Simulation summary

Formula; Space group; Case; Theory; Result; experiment
Na2GeO3; Cmc21; -; hybrid DFT (HSE06); "calculated minimum direct band gap 5.16 eV; calculated band gap with SOC 4.92 eV"; -
CoAgS₂; R3m; -; hybrid DFT (HSE06); "calculated minimum direct band gap 2.12 eV; calculated band gap with SOC 1.39 eV"; -
Ru₂Ba₆ON₆; R3̄; -; hybrid DFT (HSE06); calculated minimum direct band gap 0.76 eV; -
TaNaSeS; P6₃mc; -; hybrid DFT (HSE06); "calculated minimum direct band gap 1.86 eV; calculated band gap with SOC 0.94 eV"; -
CrNa₂F₄; P2₁/c; -; hybrid DFT (HSE06); calculated minimum direct band gap 3.87 eV; -
AlTa2O6; P42/mnm; -; DFT (r2SCAN); calculated minimum direct band gap 0.77 eV; -
LaSbS₂Br₂; P2₁/c; structure from r2SCAN with the rVV10 vdW correction; HISS; calculated minimum direct band gap 3.40 eV; -
CoZnCl₄; C222₁; -; hybrid DFT (HSE06); calculated minimum direct band gap 4.63 eV; -
Sr3Sc4O9; R32; -; hybrid DFT (HSE06); calculated minimum direct band gap 5.13 eV; -
SnZnK₂Se₄; I4̄2m; -; DFT (r2SCAN); calculated minimum direct band gap 2.32 eV; -
OsKCs₂O₆; Pmn2₁; -; hybrid DFT (HSE06); calculated minimum direct band gap 2.87 eV; -
ordered Ba₀.₃₇₅Ca₀.₆₂₅Te; R3̄m; -; hybrid DFT (HSE06); "calculated minimum direct band gap 2.15 eV; calculated band gap with SOC 1.87 eV"; -
VCo₄NiS₈; R3m; -; hybrid DFT (HSE06); calculated minimum direct band gap 0.64 eV; -
C₁₃H₁₄CuN₂O₆; P1̄; -; hybrid DFT (HSE06); calculated minimum direct band gap 2.39 eV; -
defect chalcopyrite Ga₂CdS₄; I4̄; structure from r2SCAN relaxation; r²SCANh; calculated minimum direct band gap 3.34 eV; smallest direct gap 3.25 eV (thiogallate, 300 K, forbidden transition, optical)
ScNaK₂O₃; Cmme; -; hybrid DFT (HSE06); "calculated minimum direct band gap 4.34 eV; calculated band gap with SOC 4.25 eV"; -
TiGeF₆; P2₁3; -; hybrid DFT (HSE06); calculated minimum direct band gap 5.03 eV; -
GaP; P4₂/mnm; -; DFT (r2SCAN); calculated minimum direct band gap 1.64 eV; GaP (zincblende, F-43m): smallest direct gap 2.8 eV (Γ15v to Γ1c)
BeZn₂O₃; Cmc2₁; -; DFT (r2SCAN); calculated minimum direct band gap 2.68 eV; -
Bi6SnSe10; R-3m; -; hybrid DFT (HSE06); "calculated minimum direct band gap 0.74 eV; calculated band gap with SOC 0.09 eV; calculated minimum direct band gap with spin-orbit coupling 0.09 eV"; -
GaAlAsP; R3m; -; hybrid DFT (HSE06); calculated minimum direct band gap 2.10 eV; -
WCaSrBaO₆; F4̄3m; -; hybrid DFT (HSE06); "calculated minimum direct band gap 4.33 eV; calculated band gap with SOC 4.26 eV; calculated minimum direct band gap with spin-orbit coupling 4.32 eV"; -
ordered NaMgAs₀.₅P₀.₅; P4mm; -; hybrid DFT (HSE06); "calculated minimum direct band gap 2.06 eV; calculated band gap with SOC 2.01 eV"; -
Ta₂Sr₃O₈; I4₁/a; -; hybrid DFT (HSE06); "calculated minimum direct band gap 5.76 eV; calculated band gap with SOC 5.75 eV; density ρ 6.64 g/cm3; energy above the lowest-energy combination of other phases 55 meV atom⁻¹"; -